Simulation summary

crystal; space group; system; method; remark; result
Ca2Ni3ZnAs4; P-4m2, no. 115; -; DFT-r2SCAN; -; volume 16.9 Å³/atom
Ag3SnTe4; I-42m, no. 121; -; PBEsol + SOC; -; "superconducting temperature at other mu star (0.10) 0.11 K; superconducting temperature at other mu star (0.16) 0.00 K"
RbSb(AsO4)2; R-3, no. 148; -; r2SCAN shifted to the HSE06 gap; -; "refractive index at 589 nm (across c) 1.70; refractive index at 589 nm (along c) 1.75"
aluminum nitride; F-43m, no. 216; titanium replacing aluminum, growth conditions giving the lowest defect formation energy; r2SCAN with HSE06 band edges; further charges may be stable; formation energy with Fermi level at valence band top (charge +1) -1.68 eV
GaAlP2; R3m, no. 160; P 2p3/2 core level; DFT-HSE06; -; binding energy from the valence band top 127.65 eV
rubidium lead trichloride; R-3, no. 148; -; r2SCAN+rVV10 shifted to the HSE06 gap; -; "refractive index at 589 nm (across c) 1.82; refractive index at 589 nm (along c) 1.80"
(11-1)-oriented SrCa3IrO6 surface; C2, no. 5; Ca2O-terminated, with O beneath and, on the other side, Sr-terminated, with CaO2 beneath; DFT-r2SCAN; -; "mean surface energy 0.97 J/m²; mean tensile surface stress averaged over directions 0.6 N/m"
LuNpPO; Pmc21; -; DFT-r2SCAN; -; calculated band gap 0.00 eV
CrNb3Se6; P6322, no. 182; -; r2SCAN + SOC; -; "magnetic anisotropy constant -0.49 MJ/m³; magnetic anisotropy energy -0.62 meV per magnetic atom; spin magnetisation 0.17 T"
Ca4CoNiO6; C2/m; -; DFT-r2SCAN; doubtful: the cells may be in different spin or electronic states, so their differences needn't come from the stated change; volume 12.4 Å³/atom
Tl2MoI4Cl2; P-1, no. 2; -; DFT-HSE06; -; calculated least direct gap 0.64 eV
scheelite LiEuF4; -; -; DFT-r2SCAN; -; formation energy -3.72 eV/atom
Nb3VIr4; P2/m, no. 10; -; DFT-r2SCAN; -; "sizes of spin moments (with spin-orbit coupling, V) 1.05 μB; net spin moment (with spin-orbit coupling) 0.78 μB per formula unit"
Rb2LaF5; Pnma; (001) surface; DFT-r2SCAN; -; surface energy 0.35 J/m2
CrNi6Ag; P4/mmm, no. 123; -; DFT-r2SCAN; -; magnetic moment 0.29 μB/atom
La7Pt5; C2/m, no. 12; -; phonons alone in r2SCAN, at 300 K; -; mean free path of electrons at 300 K in r2SCAN 2.5 nm